According to r²SCAN+U+rVV10, β-Ni(OH)2 has an enthalpy of formation of -1.16 eV/atom. In the lab, Ni(OH)2 (P-3m1) shows a formation enthalpy of -129.1 kcal/mol (298 K, EMF and calorimetry).

At the GGA-PBEsol level, trigonal Ta3Ir3Cu4 (#156) shows an enthalpy of formation of 0.14 eV/atom.